Simulation summary

Al2 Cu7 Y3 (space group No. 166)
functional: r²SCAN
remark: metallic, and in good metals electrons carry most of the heat
Pugh's ductility index (B/G): 2.52
longitudinal sound velocity: 4.92 km/s
speed of sound (transverse waves): 2.51 km/s
average sound speed v_avg: 2.81 km/s
θ_Debye: 331 K
minimum lattice thermal conductivity κ_min: 0.86 W m-1 K-1

scheelite SrWO4, on the r2SCAN structure
functional: DD-RSH-CAM with spin-orbit coupling
calculated smallest direct gap: 7.89 eV

La2 O6 Sr1 Ta1 (space group No. 148)
functional: r²SCAN
density of states N(E) averaged over approximately EF ± 0.2 eV: 0.475 states/eV per atom

C2 Na1 O6 Rb2 (space group No. 166)
functional: r²SCAN
CIELAB lightness: 25
CIELAB a*: 32
color parameter b*: 7
chroma (C*ab): 33

Co1 Pa1 S3 Tl1 (space group No. 63), at 300 K
functional: r²SCAN
frequency below which phonons contribute 50% of κL: 67 1/cm
frequency below which phonons contribute 90% of κL: 136 1/cm

Ti3VO6 (space group R-3)
functional: r²SCAN
maximum local magnetic moment: 1.79 Bohr magnetons
volume magnetization μ0M: 0.11 T
modulus of the electron spin polarization P(EF): 100 %
energy advantage of parallel spin alignment over the best alternative arrangement: 26.9 meV per magnetic atom

C1 Ga2 O1 Sc6 (space group No. 123)
functional: r²SCAN
worst-axis resistivity scaling figure of merit ρ0 × λ: 22.6 ×10⁻¹⁶ Ω m²

TiSi2(001) [Fddd]/cubic BaSnO3(100), fit 3
functional: r²SCAN+rVV10
remark: this method failed a lab check: work of separation
ideal work of separation: 2.20 J/m2

As1 Ge3 P2 (space group No. 12)
functional: r²SCAN + spin-orbit coupling
remark: The undoped crystal's own electrons and holes change the coefficient by 10 μV/K or more up to 10¹⁹ per cm³ at 900 K, and the second set's often at heavier doping and lower temperature too. Those values hang on the gap, and on giving electrons and holes the same relaxation time. r2SCAN usually makes a gap too narrow. HSE06 gives these bands a gap of 1.07 eV
undoped electrical conductivity over relaxation time along the best-conducting direction at 600 K: 0.0085 ×10¹⁸ per Ω m s
undoped electrical conductivity over relaxation time along the best-conducting direction at 900 K: 0.18 ×10¹⁸ per Ω m s
undoped conductivity-to-relaxation-time ratio in the second most conductive principal direction at 600 K: 0.0049 ×10¹⁸ per Ω m s
undoped conductivity-to-relaxation-time ratio in the second most conductive principal direction at 900 K: 0.12 ×10¹⁸ per Ω m s
smallest eigenvalue of the σ/τ tensor at zero doping and 600 K: 0.0039 ×10¹⁸ per Ω m s
smallest eigenvalue of the σ/τ tensor at zero doping and 900 K: 0.071 ×10¹⁸ per Ω m s

B2 O6 Pd1 Yb2 (space group No. 2)
functional: r²SCAN
volume: 11.6 A^3/atom

Hf3 Lu4 O12 (space group No. 2), Zr(Lu), site 2i at 0.39 0.7 0.87
functional: HSE
remark: further charges may be stable
(-/+) defect level above the top of the valence band: 5.34 eV
(-/+) defect level below the bottom of the conduction band: 0.85 eV
(3-/-) defect level above the top of the valence band: 5.65 eV
(3-/-) defect level below the bottom of the conduction band: 0.55 eV

AgCuZnSnSe4 (space group I-4), Al on Sn's site, in the growth that favours it most
functional: r²SCAN+rVV10 with HSE06 band edges
formation energy in the 0 charge state with the Fermi level at the valence band maximum: 0.72 eV
formation energy in the -1 charge state with the Fermi level at the valence band maximum: 0.75 eV

Ba1 Cl8 Ga2 Zr1 (space group No. 10)
functional: HSE
calculated bandgap energy: 2.90 eV

Hg1 I6 Y2 (space group No. 162)
functional: r²SCAN+rVV10
enthalpy of formation: -1.36 eV per atom

ZrPd5 (space group Cmmm)
functional: r²SCAN
DOS at EF: 0.30 per eV per atom

Ge1 O8 Sc4 (space group No. 12), (100) surface plane, 15.1 Å film
functional: vdW-DF3-opt2
surface ionisation energy: 8.03 eV

P1 Rb1 Se6 (space group No. 29), on the r2SCAN+rVV10 structure
functional: an optimally tuned hybrid with spin-orbit coupling
calculated bandgap energy: 3.05 eV

MgCu2SiSeTe3 (space group Cm)
functional: HISS
lowest optical phonon frequency at Γ (imaginary shown as negative): 55.72 1/cm

O7 V3 Zn1 (space group No. 62)
functional: r²SCANh
calculated bandgap energy: 2.59 eV

Li2AgF3 (space group Immm)
functional: vdW-DF3-opt1
volume: 10.7 A^3/atom

Al1 Ca2 F9 Pb1 (space group No. 2), at 300 K
functional: r²SCAN+rVV10
median free path ℓ of the phonons that carry heat: 3.7 nm
median group velocity of heat-carrying phonons: 1.8 km/s
median relaxation time of heat-carrying phonons: 2.8 ps

Ba2 Ca1 O6 W1 (space group No. 87)
functional: r²SCAN
total magnetic moment per atom: 0.00 μB per atom

Ge2 O6 Rb2 Zn1 (space group No. 20)
functional: r²SCAN
germanium 4p occupation number per atom: 1.0
centre of gravity of the occupied Ge 4p states with respect to the top of the valence band: -3.82 eV
oxygen 2p occupation number per atom: 5.1
centre of gravity of the occupied O 2p states with respect to the top of the valence band: -2.06 eV

Al1 Pd1 (space group No. 198), (110) surface plane, outermost layer Pd, subsurface Al1 Pd1
functional: r²SCAN
work function Φ: 4.49 eV

Au1 Na1 O14 S4 (space group No. 14), (10-1) surface plane, outermost layer a half layer of O, subsurface O, S, 2 O, a half layer of O, S, a half layer of O, O, O, NaAu, O, S, O, O, 2 O, a half layer of O and S, from the bulk band edges
functional: HSE
conduction band minimum below the vacuum level: 6.60 eV

Ga1 In1 N1 Sr2 (space group No. 11)
functional: HSE
calculated bandgap energy: 0.00 eV

double perovskite Ba2MnMoO6, (100) surface plane, outermost layer a half layer of Ba, subsurface O
functional: r²SCAN+U
sphere-integrated magnetisation of the outermost manganese atoms: 4.00 Bohr magnetons

Nb1 Ru2 Ti1 (space group No. 225)
functional: r²SCAN
remark: metallic, and in good metals electrons carry most of the heat
electronic contribution to the thermal conductivity at 300 K (Wiedemann–Franz law): 16 W m-1 K-1
Pugh's ductility index (B/G): 2.96
longitudinal sound velocity: 6.08 km/s
speed of sound (transverse waves): 2.94 km/s
average sound speed v_avg: 3.30 km/s
θ_Debye: 398 K
minimum lattice thermal conductivity κ_min: 1.1 W m-1 K-1

SrScPt2Ga2 (space group P-3m1), (11-20) surface, 8.8 Å film
functional: r²SCAN+SOC
density of states N(E) averaged over approximately EF ± 0.2 eV: 0.618 states/eV per atom

As2 Mg1 O4 (space group No. 135), at 300 K
functional: r²SCAN
phononic part of the thermal conductivity: 7.1 W m-1 K-1
isotope-pure lattice thermal conductivity (LTC): 7.2 W m-1 K-1
lattice contribution to the thermal conductivity with 100 nm grains: 4.5 W m-1 K-1
lattice component of thermal diffusivity: 3.2 mm²/s
isochoric volumetric heat capacity: 2.24 MJ/(m³ K)
heat-capacity-weighted phonon–phonon linewidth in per cent of frequency: 1.6

Ge1 S2 Sn1 Te2 (space group No. 156)
functional: rVV10
lowest optical phonon frequency at Γ (imaginary shown as negative): 20.54 1/cm

Ba2 Cu2 F12 V1 (space group No. 2)
functional: r²SCAN+U
average net Bader charge per Ba atom: 1.77 e
average net Bader charge per Cu atom: 1.43 e
average net Bader charge per V atom: 2.45 e
average net Bader charge per F atom: -0.74 e